First-principles data

Formula & Symmetry & Case & expt. & Method & Remark & Result \\
\hline
CsNp(SO4)2 & P21/c & - & - & r2SCAN+U & - & magnetization 0.25 T \\
K2AlSO4F3 & Pbcn & - & K2AlSO4F3 (phase not stated): refractive index = 1.445 (at 589 nm, only one index listed) & r2SCAN shifted to the HSE06 gap & - & long-wavelength index of refraction 1.47; high-frequency dielectric constant ε∞ 2.18; n at 589 nm 1.48; long-wavelength birefringence 0.009; 589 nm birefringence 0.010; Abbe number (νd) 100 \\
ZnCa2BaS4 & Cmcm & - & - & DFT-r2SCAN & - & G 31.1 GPa; E-modulus 78.4 GPa; Poisson's coefficient ν 0.26; D_calc 3.52 g/cc; bulk modulus 54.5 GPa; elastic anisotropy (universal index) 0.42 \\
PtRh5Zr2 & Pbam & - & - & DFT-r2SCAN & - & interband ε2 at 0.5 eV 18; interband ε2 at 0.75 eV 33; interband ε2 at 1 eV 53; interband ε2 at 1.25 eV 39; interband ε2 at 1.5 eV 31; interband ε2 at 2 eV 15 \\
In5FeTi & P4/mmm & - & - & DFT-r2SCAN & - & NN Fe–In separation 2.70 angstrom; first-neighbor distance r(In–In) 3.03 angstrom; NN Ti–In separation 3.09 angstrom \\
I-4 ZnIn2Te4(001) on Fd-3m ZnGa2O4(100), fit 2 & - & - & - & r2SCAN+rVV10 with HSE06 band edges & - & valence band offset (ZnIn2Te4 relative to ZnGa2O4) 2.91 eV; conduction band offset (ZnIn2Te4 relative to ZnGa2O4) -0.0659 eV \\
CaSrSe2 & P4/nmm & Mn-for-Ca substitution & - & r2SCAN+rVV10 with HSE06 band edges & - & (0/+) defect level above the top of the valence band 0.31 eV; (0/+) defect level below the bottom of the conduction band 2.69 eV \\
SnCu4Pd & F-43m & - & - & DFT-HSE06 & doubtful: it includes the strain energy of another functional's geometry & formation energy -0.11 eV per atom \\
AlScB2N4 & Pm & - & - & DFT-r2SCAN & - & direction-averaged hole mass mh (harmonic mean) 1.317 mₑ \\
AlZnSbTe & R3m & - & - & r2SCAN+rVV10 & - & bulk modulus K 55 GPa \\
melt-quenched amorphous Ge24Se22.5Te22.5Sb17Si14 & - & - & - & DFT-HSE06 & a learned potential made the glass & calculated energy gap excluding band tails 1.527 eV \\
Cl2AsF6 & C2/m & - & - & r2SCAN with spin–orbit coupling & - & SOC-induced valence-band spin splitting 0.00 meV; spin-splitting parameter α of the valence band 0.00 eV Å; SOC-induced conduction-band spin splitting 0.00 meV; linear spin-splitting coefficient of the conduction band 0.00 eV Å \\
V2MgO2F8 & C2/m & - & - & r2SCAN+rVV10 & - & calculated lowest direct bandgap 3.77 eV \\
Sr3In2P4 & Pnnm & at 600 K & - & r2SCAN+rVV10 & - & phonon frequency below which 50% of the heat is carried 44 1/cm; phonon frequency below which 90% of the heat is carried 114 1/cm \\
Cu4MgP2 & P4_2/mnm & under biaxial strain of -0.8% in the (001) plane & - & DFT-r2SCAN & - & minimum optical phonon frequency ω_min at the Γ point (imaginary modes negative) 80.76 1/cm \\
Ga2Au2Sr & P4/nmm & neutral C in an interstitial position, pure-element reservoirs, 30-atom supercell & - & DFT-PBEsol & - & defect formation energy 2.80 eV \\
NiPt3Zn4 & I4/mmm & - & - & DFT-r2SCAN & - & bulk modulus K 189 GPa \\
PdK2CsO2 & Pnnm & - & - & r2SCAN+rVV10 shifted to the HSE06 gap & - & long-wavelength index of refraction 1.94; high-frequency dielectric constant ε∞ 3.77; n at 589 nm 1.81; long-wavelength birefringence 0.107; 589 nm birefringence 0.337; direct absorption edge (α = 1 μm⁻¹) 1.90 eV \\
Cd2(C4O4)(OH)2 & Pbca & - & - & r2SCAN+rVV10 & - & conduction-band effective mass 0.54 mₑ \\
PtTaSSe3 & P3m1 & - & - & DFT-PBEsol & doubtful: it includes the strain energy of another functional's geometry & formation energy -0.63 eV per atom \\
PtPd2Rh & P6_3/mmc & - & - & DFT-r2SCAN & - & Fermi-level DOS including spin-orbit effects 1.33 per eV per atom \\
NiCa3Ba & Pm-3m & - & - & DFT-r2SCAN & - & free-carrier plasma frequency 2.48 eV; Fermi-surface rms average of vF 3.87 ×10⁵ m/s; ρ0 × λ 33.5 ×10⁻¹⁶ Ω m²; spin polarization of the current 2 % \\
Cs3BeCl5 & I4/mcm & - & - & r2SCAN+rVV10 shifted to the HSE06 gap & - & direct absorption edge (α = 1 μm⁻¹) 6.81 eV; calculated onset–gap separation (E_onset − E_gap) 0.11 eV; direct absorption edge (α = 10 μm⁻¹) 7.59 eV; linear absorption coefficient (direct transitions, 589 nm) 0.00 per μm; ideal solar cell efficiency for a 0.5 μm thick absorber with direct absorption only 0.0 % \\
Al0.8Sc0.2O1.5/GaAs gate stack & - & - & - & r2SCAN with hybrid band edges & a learned potential made the glass; this method failed its lab check & ΔEc (Al0.8Sc0.2O1.5 minus GaAs) 2.319 eV; ΔEv (barrier for holes from GaAs into Al0.8Sc0.2O1.5) 3.432 eV \\